First-principles data

* Rb$_{2}$PaOs$_{3}$O$_{12}$ (C2): DFT-HSE06 sizes of the largest moments within atomic spheres (Os) 1.03 μB, sizes of the largest moments within atomic spheres (O) 0.14 μB
* MnCo4Ga5 (P4/mmm): AM05 net magnetic moment 0.23 μB/atom
* antimony-selenium-sulfur glass (15 at.% Sb, 51 at.% Se and 34 at.% S): r²SCAN+rVV10 (remark: a learned potential made the glass) harmonic heat capacity (100 K) 0.241 J/(g K), harmonic heat capacity (150 K) 0.288 J/(g K), harmonic heat capacity (200 K) 0.313 J/(g K), harmonic heat capacity (250 K) 0.327 J/(g K), harmonic heat capacity (300 K) 0.336 J/(g K), harmonic heat capacity (400 K) 0.345 J/(g K)
* SrCaSn6 (P4/mmm): DFT-r2SCAN states at the Fermi level per eV per atom of its element (Sr 4d) 0.19, states at the Fermi level per eV per atom of its element (Ca 3d) 0.17, states at the Fermi level per eV per atom of its element (Sn 5s) 0.025, states at the Fermi level per eV per atom of its element (Sn 5p) 0.23
* La$_{2}$Ru$_{2}$Al (Cmce): DFT-r2SCAN mean Bader basin volume (La) 22.8 Å³, mean Bader basin volume (Ru) 26.6 Å³, mean Bader basin volume (Al) 11.9 Å³
* Na6SnO5 (I4mm): r²SCAN shifted to the HSE06 gap refractive index at 589 nm (across c) 1.73, refractive index at 589 nm (along c) 1.71
* Y$_{4}$Si$_{2}$SeS (R3m): SevenNet-0 (machine-learned potential) bulk modulus 60 GPa
* Sc$_{2}$TiVO$_{6}$ (R3), T = 300 K: r²SCAN+U cubic forces at classical thermal displacements percent of harmonic 15, four phonon percent of heat carrying phonons scattering 3, tunnelling percent of conductivity 3
* NaCa$_{2}$SbO (P4/mmm): r²SCAN shifted to the HSE06 gap refractive index at long wavelengths 2.63, electronic permittivity 6.92, refractive index at 589 nm 2.88, birefringence at long wavelengths 0.271, birefringence at 589 nm 0.167, onset of direct absorption at 1 per μm 1.38 eV
* WV$_{2}$ (Fd-3m): vdW-DF2 computed band gap 0.00 eV
* Ta3Fe2 (I4/mmm): EAM (force field) bulk modulus 137 GPa
* cubic Laves phase titanium diberyllide: DFT-r2SCAN field gradient Vzz (Ti) 0.00 ×10²¹ V/m², field gradient Vzz (Be) 0.19 ×10²¹ V/m², field gradient's asymmetry (Be) 0.00, quadrupole coupling size (Be) 0.245 MHz, highest NQR line (Be) 0.123 MHz
* Al$_{0.8125}$Ga$_{0.1875}$P/ZnS$_{0.8125}$Se$_{0.1875}$ heterojunction (substrate: ZnS$_{0.8125}$Se$_{0.1875}$(110)): HSE06 + SOC (remark: this method failed a lab check: barrier for electrons) electron barrier from the first layer into the second 0.317 eV
* V2PtGe (P4/mmm): DFT-r2SCAN field gradient Vzz (V) 3.39 ×10²¹ V/m², field gradient's asymmetry (V) 0.76, quadrupole coupling size (V) 4.26 MHz, highest NQR line (V) 0.858 MHz, field gradient Vzz (Ge) -5.76 ×10²¹ V/m², field gradient's asymmetry (Ge) 0.00
* RhPdZnAl(110) surface (P4mm), d$_{slab}$ = 4.3 Å: HSE12s computed band gap 0.00 eV
* Mn$_{3}$CrO$_{6}$ (R-3), T = 300 K: r²SCAN+U lattice thermal conductivity within one 100 nm grain (a) 4.5 W/(m K), lattice thermal conductivity within one 100 nm grain (b) 4.5 W/(m K), lattice thermal conductivity within one 100 nm grain (c) 4.2 W/(m K)
* Ni$_{3}$PtZn$_{4}$ (Pmmm): DFT-r2SCAN plasma frequency 6.10 eV, rms Fermi velocity 8.03 ×10⁵ m/s, resistivity times mean free path 11.2 ×10⁻¹⁶ Ω m², lowest plasma frequency 5.20 eV, highest plasma frequency 7.53 eV, resistivity times mean free path along best axis 7.33 ×10⁻¹⁶ Ω m²
* Li$_{5}$UO$_{6}$ (C2/m): DFT-HSE06 computed band gap 0.00 eV
* Bi$_{28}$Mo$_{2}$O$_{47}$ (P1): DFT-r2SCAN depth of the self-trapped electron's level 1.46 eV, electron self-trapping energy 0.68 eV
* ZnGaSnSb$_{3}$ (Imm2): r²SCAN+rVV10 mean Bader charge (Zn) 0.31 e, mean Bader charge (Ga) 0.36 e, mean Bader charge (Sn) 0.36 e, mean Bader charge (Sb) -0.34 e
* PdAgZnIn(110) surface (F-43m), d$_{slab}$ = 9.0 Å: DFT-r2SCAN mean distance to the nearest neighbour 2.705 Å, distance between the film's outermost nuclei 7.742 Å, shortest distance between two atoms 2.586 Å
* C$_{4}$H$_{6}$N$_{2}$S$_{2}$Sn (Pmmn): rVV10 (remark: doubtful) mean electron effective mass 0.73 m_e
* Sr$_{4}$Mg$_{3}$F$_{14}$ (P-62m): DFT-r2SCAN electron Frohlich coupling 4.71, electron polaron binding 227 meV, electron polaron mass 1.8 m_e, mean longitudinal polar phonon 45 meV
* SrCdNi6O8 (Pm-3): revTPSS (remark: doubtful: it includes the strain energy of another functional's geometry) formation energy -1.00 eV/atom